Calculated properties

Q: What does DFT (LDA) give for tetragonal MgZr3 (space group I4/mmm)?
A: The N(E) within ~0.2 eV of EF is 0.748 states/eV per atom and the average band velocity magnitude at EF is 2.822 10⁵ m/s.

Task: estimate the optB88-vdW result for the (100) surface of TiV5 (space group Cmmm) (10.8 Å film).
Answer: N(E) within ~0.2 eV of EF 1.679 states/eV per atom

Q: What does DFT-PBEsol give for cubic CrFeCoSi (space group F-43m)?
A: The N(E) within ~0.2 eV of EF is 1.061 states/eV per atom, the average band velocity magnitude at EF is 1.585 10⁵ m/s, the spin polarization near EF is 6.52 % and the largest local magnetic moment (spin contribution) is 2.172 μB.

Q: What does DFT-PBEsol give for tetragonal BaYPb (space group I4/mmm)?
A: The N(E) within ~0.2 eV of EF is 0.453 states/eV per atom.